DFT results

According to r²SCAN, Ti3Mo3Ge2Si (space group P-62m) has an energy above hull of 25 meV/atom, a cohesive energy of 5.36 eV/atom, a states at Fermi level of 0.77 per eV per atom, an unenhanced Sommerfeld coefficient of 16.47 mJ/(mol K²) and a density of 7.24 g/cm³. At the PBEsol+DMFT level, Co₂Cu₃Mo₃ (space group R32) shows an electronic heat capacity coefficient γ of 28.672 mJ/(mol K²). According to r²SCAN, AuIr₂Sc₃ (space group P4/mmm) has an energy above hull of 4 meV/atom, a cohesive energy of 5.99 eV/atom, a states at Fermi level of 0.37 per eV per atom, an unenhanced Sommerfeld coefficient of 5.22 mJ/(mol K²), a density of 11.32 g/cm³ and a formation energy with spin-orbit coupling of -1.032 eV/atom. According to PBEsol+DMFT, Al₃CuFe₂ (1 1 0) (space group P4/mmm) (4.1 Å film) has an electronic heat capacity coefficient γ of 100.86 mJ/(mol K²). At the r²SCAN level, CoLa₄Mg₃ (space group P4/mmm) shows an energy above hull of 41 meV/atom, a cohesive energy of 3.27 eV/atom, a states at Fermi level of 0.76 per eV per atom, an unenhanced Sommerfeld coefficient of 14.24 mJ/(mol K²) and a density of 4.85 g/cm³. According to r²SCAN, Te₂ZnZr (space group Amm2) has an energy above hull of 102 meV/atom, a cohesive energy of 3.65 eV/atom, a states at Fermi level of 0.13 per eV per atom, an unenhanced Sommerfeld coefficient of 1.24 mJ/(mol K²), a density of 7.13 g/cm³ and a formation energy with spin-orbit coupling of -0.718 eV/atom. At the r²SCAN level, TiOsIrIn (space group F-43m) shows a lowest optical phonon at the zone centre (negative if imaginary) of 165.7 cm⁻¹, a mean linear thermal expansion coefficient at 300 K of 6.872 10⁻⁶/K, a mean Grüneisen parameter at 300 K of 1.969, a heat capacity at constant pressure at 300 K of 95.16 J/(mol K) and an entropy at 298.15 K of 130.24 J/(mol K). At the r²SCAN level, O₄SrTe (space group Pbcn) shows an isochoric heat capacity (50 K) of 22.2 J/(mol K), an isochoric heat capacity (100 K) of 51.6 J/(mol K), an isochoric heat capacity (200 K) of 90.6 J/(mol K), an isochoric heat capacity (298 K) of 112.8 J/(mol K), an isochoric heat capacity (600 K) of 138.0 J/(mol K) and an isochoric heat capacity (1000 K) of 145.2 J/(mol K).